Computed values

Al$_{12}$Ga$_{6}$Zn in R-3, rhombohedral
functional: r²SCAN
ε″ (interband, 0.5 eV): 292
ε″ (interband, 0.75 eV): 173
ε″ (interband, 1 eV): 120
ε″ (interband, 1.25 eV): 80
ε″ (interband, 1.5 eV): 56
ε″ (interband, 2 eV): 29

HgScF5 in Immm
functional: HSE
calculated lowest direct bandgap: 5.75 eV
calculated band gap with SOC: 4.77 eV
calculated direct band gap with SOC: 5.57 eV

In4AlP4Sb in R3m, +1% uniaxial strain along [0001], other dimensions held
functional: MACE-MPA-0 (machine-learned potential)
total energy per atom referenced to zero strain: 0.902 meV/atom
applied uniaxial stress (σ > 0 for tension): 1.059 GPa

AsCaRb in P4/nmm, tetragonal, conduction-band electrons
functional: r²SCAN + spin-orbit coupling
Seebeck coefficient (1e+18 cm⁻³ doping, 300 K): -324 uV/K
Seebeck coefficient (1e+19 cm⁻³ doping, 300 K): -144 uV/K
Seebeck coefficient (1e+20 cm⁻³ doping, 300 K): -39 uV/K

TaAl2 in P4/nmm
functional: WC
mean atomic volume: 17.4 Å^3/atom

LuTe$_{2}$Tl in R-3m, rhombohedral, Lu$_{\mathrm{Tl}}$, optimal growth conditions for forming the defect
functional: r²SCAN+rVV10 with HSE06 band edges
remark: further charges may be stable
formation energy for E$_{F}$ in the middle of the band gap: 1.94 eV

chalcopyrite-type LiN$_{2}$P
functional: the RPA on formation and cohesion (on r²SCAN's orbitals)
formation energy from exact exchange plus RPA correlation (EXX+RPA): -0.85 eV/atom
RPA atomization energy per atom: 4.43 eV/atom

As$_{4}$BaGa$_{2}$La$_{2}$ in R-3m, rhombohedral
functional: r²SCAN
mass density: 5.58 g/cm^3
energy relative to the most stable decomposition products: 128 meV/atom
cohesive energy of the solid: 4.14 eV/atom
DOS(E$_{F}$): 0.02 per eV per atom

KS$_{2}$Ti in R3m, rhombohedral
functional: r²SCAN
incompressibility: 58 GPa

ordered Zn$_{0.75}$Cd$_{0.25}$S in Amm2, orthorhombic
functional: r²SCAN
mean atomic volume: 22.0 Å^3/atom

La$_{3}$Mg$_{2}$Pd$_{4}$ in C2/m, monoclinic
functional: r²SCAN
CIELAB lightness L*: 75
CIELAB a*: 2
b* (CIELAB color): 5
C*: 6

AlNbPd in Cmcm, orthorhombic
functional: r²SCAN
plasma energy: 5.55 eV
root-mean-square Fermi velocity: 5.77 ×10⁵ m/s
ρ·λ: 10.1 ×10⁻¹⁶ Ω m²
ħω_p,min: 4.00 eV
highest plasma frequency ω$_{p}$ in any direction: 6.38 eV
resistivity × MFP along the best axis: 7.80 ×10⁻¹⁶ Ω m²

Al$_{2}$P$_{4}$Sr$_{3}$ in C2/c, monoclinic
functional: r²SCAN+rVV10
modulus of rigidity: 34 GPa
modulus of elasticity in tension: 86 GPa

Mg$_{2}$Rh$_{3}$Sc$_{2}$ in R-3m, rhombohedral
functional: r²SCAN
elastic stiffness constant C$_{11}$: 165 GPa
elastic stiffness constant C$_{12}$: 77.0 GPa
elastic stiffness constant C$_{13}$: 69.0 GPa
elastic stiffness constant C$_{33}$: 144 GPa
elastic stiffness constant C$_{44}$: 37.0 GPa
elastic stiffness constant C$_{14}$: 13.8 GPa

Mn$_{2}$Nb$_{2}$O$_{7}$ in C2/m, monoclinic
functional: r²SCAN+U
calculated lowest direct bandgap: 2.79 eV

Sc5Se7 in C2/m, (010) surface, ending in Sc5Se7 over Sc5Se7
functional: r²SCAN
γ$_{surf}$: 0.95 J m⁻²

bilayer with WTeS on top of WS$_{2}$
functional: r²SCAN+rVV10 with HSE06 band edges
electron barrier from WS$_{2}$ into WTeS: -0.569 eV

Fe2PaVO8 in I-4m2
functional: r²SCAN+U shifted to the HSE06 gap
n(E ⊥ c) at 589 nm: 2.92
RI at 589 nm (along c): 2.73

AuBaSb in P-6m2, hexagonal
functional: r²SCAN+rVV10
small-sphere absorption in water over the 400–700 nm range: 14 μm²/μm³
small-sphere absorption in water over the 700–1350 nm range: 2.0 μm²/μm³

Gd$_{2}$Se$_{2}$Te in Immm, orthorhombic
functional: r²SCAN+rVV10
magnetic moment per atom: 0.00 μB per atom

MgO$_{7}$S$_{2}$ in P-1, triclinic
functional: r²SCAN
heat of formation: -1.79 eV/atom

BCsN$_{2}$Na$_{2}$ in I4/mmm, tetragonal
functional: r²SCAN
mass density: 3.635 g/cm^3
average distance from each atom to its closest neighbor: 2.040 Å
a-axis length: 4.503 Å
lattice constant c: 9.809 Å
average of the 20 shortest interatomic distances from the Cs site: 3.351 Å

rhombohedral Ni$_{3}$S$_{2}$(01-12)/tetragonal Bi$_{2}$O$_{2}$Se(103)
functional: r²SCAN+rVV10
shortest distance across the interface: 1.84 Å

BrCl$_{5}$Cs$_{2}$Ge in I4mm, tetragonal, -0.8% strain applied along the [110] axis
functional: HISS
lowest Γ-point phonon frequency excluding acoustic modes (imaginary reported as negative): 41.76 1/cm